Simulation summary

| Compound | Space group | Case | Functional | Remark | Result |
|---|---|---|---|---|---|
| SrPd2SbAs | No. 129 | - | hybrid DFT (HSE06) | - | theoretical VBM–CBM gap 0.00 eV |
| MgZn3Se4 | P-43m | at 600 K | DFT (r2SCAN) | - | κ_lat 5.7 W/(m K); isotopically pure κph 5.8 W/(m K); phonon thermal conductivity κph in grains of size 100 nm 3.5 W/(m K); lattice component of thermal diffusivity 3.3 mm²/s; CV/V 1.73 MJ/(m³ K); heat-capacity-weighted anharmonic linewidth (% of frequency) 2.4 |
| Tl2Te2Se3 | No. 12 | - | hybrid DFT (HSE06) | - | theoretical VBM–CBM gap 0.00 eV |
| Y3Te2S2 | No. 12 | - | DFT-PBEsol | - | average DOS within approximately ±0.2 eV of the Fermi level 0.383 states/eV per atom |
| antifluorite dimagnesium carbide | - | Ni_{i} center | r²SCAN, against HSE06's band edges | - | trap depth of the deepest defect level, relative to the nearest band edge 0.64 eV |
| WReS3Se | No. 8 | isolated sheet, 1 layer | rVV10 | - | cleavage energy 0.50 J/m^2 |
| Rb4SnO4 | No. 2 | - | DFT (r2SCAN) | - | electron Fröhlich parameter αe 3.17; e⁻ polaron binding energy 110 meV; electron polaron mass 0.82 m₀; mean longitudinal optical phonon energy 33 meV |
| dihydroxyaluminum sodium carbonate | No. 74 | - | hybrid DFT (HSE06) | - | theoretical VBM–CBM gap 7.06 eV |
| Hg2P3Cl | No. 15 | electrons in the conduction band | r²SCAN + SOC | - | S at carrier concentration 1e+18 cm⁻³ and T = 300 K -420 μV/K; S at carrier concentration 1e+19 cm⁻³ and T = 300 K -228 μV/K; S at carrier concentration 1e+20 cm⁻³ and T = 300 K -79 μV/K; S at carrier concentration 1e+21 cm⁻³ and T = 300 K -42 μV/K |
| Rb2MoI2Cl4 | No. 139 | - | r²SCAN+U+rVV10 | - | formation energy relative to the convex hull 84 meV/atom; mass density 3.77 g cm⁻³; ΔHf (incl. SOC) -1.424 eV/atom |
| KNaGeO3 | Pna21 | electrons | r²SCAN + SOC | - | maximum power factor divided by relaxation time at 300 K 2.7 ×10¹⁰ W/(m K² s); maximum power factor divided by relaxation time at 600 K 7.6 ×10¹⁰ W/(m K² s); maximum power factor divided by relaxation time at 900 K 14 ×10¹⁰ W/(m K² s) |
| SrCa(CO3)2 | Pmc21 | holes | HSE06 + SOC | - | S at carrier concentration 1e+18 cm⁻³ and T = 300 K 736 μV/K; S at carrier concentration 1e+19 cm⁻³ and T = 300 K 538 μV/K; S at carrier concentration 1e+20 cm⁻³ and T = 300 K 340 μV/K; S at carrier concentration 1e+21 cm⁻³ and T = 300 K 150 μV/K |
| WCr3 | No. 123 | - | DFT (r2SCAN) | - | mean net atomic charge of W from Bader analysis -0.60 e; mean net atomic charge of Cr from Bader analysis 0.20 e |
| CsRb2YBr6 | No. 14 | - | r²SCAN+rVV10 shifted to the HSE06 gap | - | long-wavelength refractive index 1.69; electronic dielectric constant 2.86; optical constant n at 589 nm 1.72; optical birefringence (λ → ∞) 0.011; double refraction for 589 nm light 0.011; Abbe number 34 |
| Tl3SbS3 | No. 160 | V_{Sb} center, in the growth that favours it most | r²SCAN+rVV10 with HSE06 band edges | further charges may be stable | energy of formation for net charge +3 with the electron chemical potential at the VBM 0.43 eV; energy of formation for net charge +2 with the electron chemical potential at the VBM -0.12 eV; energy of formation for net charge +1 with the electron chemical potential at the VBM 0.14 eV; energy of formation for net charge -1 with the electron chemical potential at the VBM 2.07 eV; energy of formation for net charge -2 with the electron chemical potential at the VBM 3.83 eV; energy of formation for net charge -3 with the electron chemical potential at the VBM 4.70 eV |
| amorphous O0.625Al0.25Hf0.125 | - | Ce_{Hf} center, mean over sites | hybrid DFT (HSE06) | this method missed its lab check; a learned potential made the glass | vertical defect level above Ev, charge state +1 to 0 2.14 eV; vertical transition level (+1 → 0), depth below the conduction band minimum 3.58 eV; vertical defect level above Ev, charge state 0 to -1 4.48 eV; vertical transition level (0 → -1), depth below the conduction band minimum 1.25 eV; vertical defect level above Ev, charge state -1 to 0 1.85 eV; vertical transition level (-1 → 0), depth below the conduction band minimum 3.88 eV |